DFT results

When BeMg3TeS3 in R3m is calculated with DFT-PBEsol, the hole mass (harmonic mean over directions) is 0.696 m_e, the shear modulus (Hill average) is 21.18 GPa, the Young's modulus (Hill average) is 56.59 GPa, the elastic constant C11 is 89.52 GPa and the elastic constant C12 is 38.80 GPa.